DFT results

- Ag2GeSe2S (#36): r2SCAN+rVV10 and r2SCAN electron–LO-phonon coupling constant α_e 0.283, E_b (electron polaron) 6.5 meV, effective mass of the electron polaron 0.12 mₑ, valence-band Fröhlich constant 0.924, stabilisation energy of the hole polaron 22 meV, polaron mass for holes 1.4 mₑ
- SrLaCuSe2S (Cmcm): r2SCAN+rVV10 and r2SCAN electron–LO-phonon coupling constant α_e 1.59, E_b (electron polaron) 41 meV, effective mass of the electron polaron 0.91 mₑ, valence-band Fröhlich constant 1.92, stabilisation energy of the hole polaron 50 meV, polaron mass for holes 1.6 mₑ
- NaBS2O8 (#13): r2SCAN electron–LO-phonon coupling constant α_e 2.85, E_b (electron polaron) 194 meV, effective mass of the electron polaron 1.1 mₑ, valence-band Fröhlich constant 7.82, mean polar LO phonon energy 66 meV
- BaAg2SnSe4 (#23): r2SCAN+rVV10 and r2SCAN electron–LO-phonon coupling constant α_e 0.921, E_b (electron polaron) 15 meV, effective mass of the electron polaron 0.30 mₑ, valence-band Fröhlich constant 1.07, stabilisation energy of the hole polaron 18 meV, polaron mass for holes 0.43 mₑ
- SbBO4 (#141): r2SCAN electron–LO-phonon coupling constant α_e 1.09, E_b (electron polaron) 100 meV, effective mass of the electron polaron 0.37 mₑ, valence-band Fröhlich constant 2.71, stabilisation energy of the hole polaron 255 meV, polaron mass for holes 3.3 mₑ
- Cs2MoO2S2 (#14): r2SCAN+rVV10 and r2SCAN electron–LO-phonon coupling constant α_e 8.89, valence-band Fröhlich constant 8.60, mean polar LO phonon energy 20 meV
- Mg2Ga2SeS4 (P-3m1): r2SCAN+rVV10 and r2SCAN electron–LO-phonon coupling constant α_e 0.713, E_b (electron polaron) 28 meV, effective mass of the electron polaron 0.25 mₑ
- SrGaSbO5 (#15): r2SCAN electron–LO-phonon coupling constant α_e 1.85, E_b (electron polaron) 107 meV, effective mass of the electron polaron 0.49 mₑ, valence-band Fröhlich constant 5.77, mean polar LO phonon energy 56 meV
- Ba2GaSbO (#11): r2SCAN+rVV10 and r2SCAN electron–LO-phonon coupling constant α_e 0.610, E_b (electron polaron) 14 meV, effective mass of the electron polaron 0.24 mₑ, valence-band Fröhlich constant 0.945, stabilisation energy of the hole polaron 21 meV, polaron mass for holes 0.58 mₑ
- SrMgP2O7 (#14): r2SCAN electron–LO-phonon coupling constant α_e 2.85, E_b (electron polaron) 169 meV, effective mass of the electron polaron 0.88 mₑ, mean polar LO phonon energy 57 meV
- SrCl2·6H2O (#150): r2SCAN+rVV10 and r2SCAN electron–LO-phonon coupling constant α_e 3.43, E_b (electron polaron) 158 meV, effective mass of the electron polaron 0.98 mₑ, valence-band Fröhlich constant 9.29, mean polar LO phonon energy 44 meV
- ordered Mg0.5Cd0.5Se (#8): r2SCAN+rVV10 and r2SCAN electron–LO-phonon coupling constant α_e 0.609, E_b (electron polaron) 19 meV, effective mass of the electron polaron 0.19 mₑ, valence-band Fröhlich constant 1.35, stabilisation energy of the hole polaron 42 meV, mean polar LO phonon energy 30 meV
- Pr3Si2O8Cl (#15): r2SCAN electron–LO-phonon coupling constant α_e 3.53, E_b (electron polaron) 195 meV, effective mass of the electron polaron 2.5 mₑ, mean polar LO phonon energy 52 meV
- Na2TeO3 (#14): r2SCAN electron–LO-phonon coupling constant α_e 3.60, E_b (electron polaron) 182 meV, effective mass of the electron polaron 3.2 mₑ, valence-band Fröhlich constant 3.25, stabilisation energy of the hole polaron 163 meV, polaron mass for holes 2.2 mₑ
- SiPN3 (#9): r2SCAN electron–LO-phonon coupling constant α_e 1.26, E_b (electron polaron) 151 meV, effective mass of the electron polaron 0.87 mₑ, valence-band Fröhlich constant 2.33, stabilisation energy of the hole polaron 275 meV, polaron mass for holes 3.7 mₑ
- Tl2ZrS3 (#11): r2SCAN+rVV10 and r2SCAN electron–LO-phonon coupling constant α_e 2.04, E_b (electron polaron) 58 meV, valence-band Fröhlich constant 1.26, stabilisation energy of the hole polaron 37 meV, polaron mass for holes 0.54 mₑ, mean polar LO phonon energy 28 meV
- cubic perovskite AgZnF3: r2SCAN electron–LO-phonon coupling constant α_e 4.89, E_b (electron polaron) 159 meV, effective mass of the electron polaron 1.6 mₑ, valence-band Fröhlich constant 10.7, mean polar LO phonon energy 30 meV
- ordered Mg0.5Cd0.5O (#122): r2SCAN electron–LO-phonon coupling constant α_e 1.01, E_b (electron polaron) 65 meV, effective mass of the electron polaron 0.34 mₑ, valence-band Fröhlich constant 3.33, stabilisation energy of the hole polaron 227 meV, mean polar LO phonon energy 64 meV
- Na2SbF5 (#19): r2SCAN electron–LO-phonon coupling constant α_e 8.22, mean polar LO phonon energy 40 meV
- Pb3O4 (#55): r2SCAN electron–LO-phonon coupling constant α_e 1.83, E_b (electron polaron) 77 meV, effective mass of the electron polaron 0.85 mₑ, valence-band Fröhlich constant 1.76, stabilisation energy of the hole polaron 75 meV, polaron mass for holes 0.79 mₑ
- Sr3Ta6Si4O26 (P-62m): r2SCAN electron–LO-phonon coupling constant α_e 6.21, valence-band Fröhlich constant 14.6, mean polar LO phonon energy 67 meV
- Ba3InS4Cl (#140): r2SCAN+rVV10 and r2SCAN electron–LO-phonon coupling constant α_e 2.66, E_b (electron polaron) 67 meV, effective mass of the electron polaron 0.86 mₑ, valence-band Fröhlich constant 3.29, stabilisation energy of the hole polaron 84 meV, polaron mass for holes 1.8 mₑ
- HfP2Se6 (#146): r2SCAN+rVV10 and r2SCAN electron–LO-phonon coupling constant α_e 0.884, E_b (electron polaron) 24 meV, mean polar LO phonon energy 27 meV
- ordered MgTe0.75S0.25 (#25): r2SCAN+rVV10 and r2SCAN electron–LO-phonon coupling constant α_e 0.693, E_b (electron polaron) 28 meV, effective mass of the electron polaron 0.31 mₑ, valence-band Fröhlich constant 1.21, stabilisation energy of the hole polaron 49 meV, polaron mass for holes 0.87 mₑ